According to G₀W₀@r2SCAN, before the exciton, the barium neodymium gallium oxide BaNdGaO4 [I4mm] (remark: 4f levels left out) has a calculated band gap by G0W0, before the exciton of 5.16 eV. At the G₀W₀@r2SCAN, before the exciton level, TiP2S6 [Fdd2] shows a calculated band gap by G0W0, before the exciton of 2.62 eV.